crystal, space group, case, functional, result
Ba2InMoO6, R-3m, -, r2SCAN+U, electron mass (in the ab plane) 7.0 m_e; electron mass (along c) 11 m_e
RaPb₃F₈, I4/mmm, -, r²SCAN, energy above hull 12 meV/atom; cohesive energy 4.34 eV/atom; density 7.55 g/cm³; formation energy with spin-orbit coupling -2.826 eV/atom
Y₈ZnAs₃Te₄, R3̄m, -, r2SCAN+rVV10, colour CIELAB (L*) 58; colour CIELAB (a*) -3; colour CIELAB (b*) -8; colour CIELAB (C*) 8
Zr₆NiP₂, P6̄2m, -, r²SCAN, field gradient Vzz (Ni) 7.01 ×10²¹ V/m²; field gradient's asymmetry (Ni) 0.00; quadrupole coupling size (Ni) 27.4 MHz; highest NQR line (Ni) 13.7 MHz; field gradient Vzz (P) -0.08 ×10²¹ V/m²; field gradient's asymmetry (P) 0.00
ScAg₂Al, Fm3̄m, "(110) face, ScAg₂Al termination above ScAg₂Al", r²SCAN, surface energy 1.30 J/m2
Al₅BiSb₄, R3m, -, HSE06+D3, energy of formation -0.12 eV/atom
La₃NiSi₂, Pnma, -, r²SCAN, volume 25.7 Å³/atom
MgScCu4, F-43m, -, r²SCAN, density 6.259 g/cm³; mean distance to the nearest neighbour 2.611 Å; lattice constant a 7.002 Å; mean distance from the Sc site to its 16 nearest neighbours 2.936 Å
Cr2Pu5S12, C2/m, -, r²SCAN, site moments (Cr) 2.64 μB
Cr₂AlC MAX phase, P6₃/mmc, -, GGA-PBEsol, energy of formation -0.23 eV/atom
Co₄Ni₃, P6₃/m, "neutral antisite Ni on the Co sublattice (NiCo) (next to 7 Co and 5 Ni), 28-atom supercell", SOGGA, density of states within about 0.4 eV of the Fermi level 1.091 states/eV per atom; spin polarisation near the Fermi level -67.08 %; net spin moment of the cell 33.34 μB; largest spin moment on one atom 1.683 μB
YTiTa₂O₈, P2, -, HSEsol, net moment 0.08 μB/atom
α-BaCu₂S₂, -, -, "r2SCAN, harmonic", top of the phonon spectrum by r2SCAN 300 cm⁻¹; lowest frequency by r2SCAN among the waves that double the primitive cell (negative if imaginary) 33.3 cm⁻¹; ratio of the lowest phonon gap's upper edge to its lower (1 if there is no gap) by r2SCAN 1.13
C₃₀H₂₈Cu₂N₆O₁₂, P1̄, -, r2SCAN+rVV10, energy above hull 185 meV/atom; cohesive energy 5.08 eV/atom; density 1.89 g/cm³
Tl-1201 (TlSr2CuO5), P4/mmm, -, r²SCAN, density 7.11 g/cm³; cohesive energy 4.44 eV/atom; states at Fermi level 0.32 per eV per atom
Fe₁₅Co, Pm3̄m, -, r²SCAN, highest mode slope 3.3 cm-1/GPa; highest mode Gruneisen parameter 2.19; least Gruneisen parameter of modes from 50 cm-1 1.2; bulk modulus 203 GPa